Within DFT (PBEsol), SrPbZrOsO6 [I-4] is found to have a unit cell volume of 261.8 Å³, a number of formula units Z of 2 and a volume per atom of 13.09 Å³.
La2Mn3FeSi4 [P-4m2] was studied in r2SCAN meta-GGA, where its cell volume V equals 179.4 Å³ and its number of formula units Z equals 1.
Y4CuS3 [R-3m] was studied in r2SCAN meta-GGA, where its unit cell volume (hexagonal axes, Z = 3) equals 520.6 Å³.
Within SevenNet-l3i5 (machine-learned potential), YbPdSb [F-43m] is found to have a unit cell volume of 291.2 Å³ and a number of formula units Z of 4.
Within DFT (PBEsol), CdZn5O6 [P31m] is found to have a volume of the unit cell (Z = 1) of 148.8 Å³ and a volume per atom of 12.40 Å³.
Tl5BiO4 [C2/m] was studied in optB86b-vdW, where its unit cell volume (20 atoms) equals 423.4 Å³.
CuAu-ordered AlGaN2 was studied in PBEsol+D3(BJ)-ATM, where its unit cell volume (4 atoms) equals 43.06 Å³.
Within r2SCAN meta-GGA, NaCa4B3N6 [Im-3m] is found to have a unit-cell volume of 376.3 Å³ and a number of atoms in the cell of 28.
Ba2CdGe2O7 [P-421m] was studied in PET-OMat-S (machine-learned potential), where its cell volume V equals 432.4 Å³ and its number of formula units Z equals 2.
HfGeS4 [P2/m] was studied in r2SCAN+rVV10, where its unit cell volume equals 274.9 Å³, its number of formula units Z equals 2 and its volume per atom equals 22.91 Å³.
Within r2SCAN meta-GGA, Au2CuSn [P4/mmm] is found to have a cell volume V (4 atoms) of 69.77 Å³.
NaCdBO3 [C2/c] was studied in r2SCAN meta-GGA, where its volume of the conventional unit cell (Z = 4) equals 284.1 Å³.
Pb2Si3C4Ge [R3m] was studied in DFT-LDA, where its volume of the conventional unit cell (hexagonal axes) equals 450.7 Å³ and its number of formula units Z equals 3.
Cs3Nb2AsSe11 [Cc] was studied in r2SCAN+rVV10, where its unit cell volume equals 2123 Å³ and its number of formula units Z equals 4.
Within DFT (PBEsol), TiSi [Cmmm] is found to have a unit cell volume of 56.47 Å³, a number of atoms in the cell of 4 and a volume per atom of 14.12 Å³.
Within HSE06 hybrid DFT, B3As2O6F3 [R-3c] is found to have a volume of the conventional unit cell (hexagonal axes) of 1414 Å³ and a number of atoms in the cell of 84.